Computed values

As measured, HgO (P3221) has a standard entropy of 17.6 cal/(mol K) (hexagonal, 298 K). Within r2SCAN+rVV10, HgO (space group P3221) is found to have a vibrational entropy S_vib at T = 50 K of 14.6 J/(mol K), a vibrational entropy S_vib at T = 100 K of 31.0 J/(mol K), a vibrational entropy S_vib at T = 200 K of 53.8 J/(mol K), a vibrational entropy S_vib at T = 298 K of 69.8 J/(mol K), a vibrational entropy S_vib at T = 600 K of 101.8 J/(mol K) and a vibrational entropy S_vib at T = 1000 K of 126.6 J/(mol K).
Within r2SCAN+rVV10, the cesium thallium copper bromide CsTl2CuBr5 (space group I4/mcm) is found to have an E_above_hull of 21 meV/atom, a crystal binding energy relative to isolated atoms of 2.92 eV/atom, a N(EF) of 0.46 per eV per atom, a γ_band of 9.81 mJ/(mol K²), a theoretical density of 5.86 g/cm^3 and a formation energy with SOC of -0.986 eV/atom.
Within r2SCAN+rVV10, MgSb4Te7 (space group P-3m1) is found to have a Cv(50 K) of 168 J/(mol K), a Cv(100 K) of 251 J/(mol K), a Cv(200 K) of 286 J/(mol K), a Cv(298 K) of 293 J/(mol K), a Cv(600 K) of 298 J/(mol K) and a Cv(1000 K) of 299 J/(mol K).
CaRh4In6 (space group I-42m) was studied in r2SCAN meta-GGA, where its E_above_hull equals 95 meV/atom, its crystal binding energy relative to isolated atoms equals 3.93 eV/atom, its N(EF) equals 0.55 per eV per atom, its γ_band equals 14.3 mJ/(mol K²) and its theoretical density equals 8.01 g/cm^3.